{"compound": "Pt5Rh7", "space_group": "C2/m, no. 12", "method": "r2SCAN", "elastic constant (C44) [GPa]": 154, "elastic constant (C55) [GPa]": 139, "elastic constant (C66) [GPa]": 150, "elastic constant (C15) [GPa]": 1.2, "elastic constant (C25) [GPa]": -2.8, "elastic constant (C35) [GPa]": 2.0}
{"compound": "C14H9BrOS", "space_group": "P21, no. 4", "method": "r2SCAN+rVV10", "elastic constant (C44) [GPa]": 12.5, "elastic constant (C55) [GPa]": 5.1, "elastic constant (C66) [GPa]": 8.2, "elastic constant (C15) [GPa]": -2.0, "elastic constant (C25) [GPa]": -1.0, "elastic constant (C35) [GPa]": 3.1}
{"compound": "scheelite-type VEuO4", "method": "r2SCAN", "elastic constant (C16) [GPa]": -22.9}
{"compound": "RbEuP4O12", "space_group": "P21/c", "method": "r2SCAN", "elastic constant (C46) [GPa]": -16.1}
{"compound": "ThRbSe2F", "space_group": "P21/m, no. 11", "method": "r2SCAN+rVV10", "elastic constant (C11) [GPa]": 31.6, "elastic constant (C12) [GPa]": 18.6, "elastic constant (C13) [GPa]": 16.3, "elastic constant (C22) [GPa]": 78.9, "elastic constant (C23) [GPa]": 19.9, "elastic constant (C33) [GPa]": 34.3}
{"compound": "GdNaO2", "space_group": "I41/amd, no. 141", "method": "r2SCAN", "elastic constant (C11) [GPa]": 220, "elastic constant (C12) [GPa]": 94.0, "elastic constant (C13) [GPa]": 65.8, "elastic constant (C33) [GPa]": 97.9, "elastic constant (C44) [GPa]": 58.3, "elastic constant (C66) [GPa]": 70.9}
{"compound": "BaSb2", "space_group": "P21/m, no. 11", "method": "r2SCAN+rVV10", "elastic constant (C46) [GPa]": 4.7}
{"compound": "Al4GaFe5", "space_group": "P4/mmm, no. 123", "method": "r2SCAN", "elastic constant (C11) [GPa]": 354, "elastic constant (C12) [GPa]": 5.2, "elastic constant (C13) [GPa]": 82.0, "elastic constant (C33) [GPa]": 229, "elastic constant (C44) [GPa]": 93.2, "elastic constant (C66) [GPa]": 29.9}